{"formula": "Li2SSe2Si", "sg": "Cmc21", "xc": "MACE-MPA-0 (machine-learned potential)", "frequency of the lowest Γ-point optical mode (negative values denote imaginary frequencies) [cm-1]": 58.17}
{"formula": "K2Li2O4Pt", "sg": "C2/m", "case": "-0.5% axial strain in the [001] direction", "xc": "MACE-MPA-0 (machine-learned potential)", "frequency of the lowest Γ-point optical mode (negative values denote imaginary frequencies) [cm-1]": 70.64}
{"formula": "Ag2Cl6MnRb", "sg": "P-1", "xc": "r2SCAN+U+rVV10", "formation energy from the elements [eV atom⁻¹]": -1.20}
{"formula": "amorphous silicon strontium aluminum oxide (Sr/(Si+Sr+Al) = 0.27, Al/(Si+Sr+Al) = 0.23)", "xc": "r2SCAN+rVV10", "remark": "a learned potential made the glass; this method failed its lab check; its conductivities tend to be low", "κAF at 100 K [W/(m K)]": 0.398, "κAF at 150 K [W/(m K)]": 0.535, "κAF at 200 K [W/(m K)]": 0.629, "κAF at 250 K [W/(m K)]": 0.697, "κAF at 400 K [W/(m K)]": 0.817, "κAF at 500 K [W/(m K)]": 0.860}
{"formula": "S3SeSi2", "sg": "Cm", "case": "electron self-trapping", "xc": "r2SCAN+rVV10", "remark": "no self-trapped carrier was found", "energy gain upon self-trapping [eV]": 0.00}
{"formula": "HfPt5Zn2", "sg": "I4/mmm", "xc": "r2SCAN", "closest Pt–Zn contact distance [Å]": 2.63, "closest Hf–Pt contact distance [Å]": 2.84, "shortest Pt–Pt bond length [Å]": 2.84}
{"formula": "K2TcI2Br4", "sg": "C2/m", "xc": "r2SCAN+rVV10", "largest magnetic moment from the spin density integrated over an atomic sphere [μ_B]": 2.21}
{"formula": "chromium disulfide", "sg": "R3m", "case": "ultrathin sheet, 1 monolayer", "xc": "HSE06+D3", "cleaving energy [J/m^2]": 0.33}
{"formula": "vanadyl arsenate", "sg": "Cc", "xc": "r2SCAN", "electron effective mass for density of states calculations [mₑ]": 3.5, "conduction band effective density of states Nc at 300 K [cm⁻³]": 1.6e+20, "energy separation to the next conduction band [eV]": 0.12, "effective mass of a hole (m*h) [mₑ]": 3.4, "density-of-states mass md* for holes [mₑ]": 6.3, "effective density of states in the valence band at 300 K [cm⁻³]": 4e+20}
{"formula": "As7Gd2Ni12", "sg": "P-6", "xc": "r2SCAN", "K0 [GPa]": 158}
{"formula": "Zr3SiO8", "sg": "I-42m", "xc": "r2SCAN", "shear modulus μ [GPa]": 40, "modulus of elasticity in tension [GPa]": 114}
{"formula": "AuCr2S4", "sg": "Fd-3m", "xc": "r2SCAN", "Drude plasma frequency [eV]": 2.21, "rms band velocity at the Fermi level [×10⁵ m/s]": 3.04, "ρ0 × λ [×10⁻¹⁶ Ω m²]": 33.8, "current spin polarisation P [%]": 23}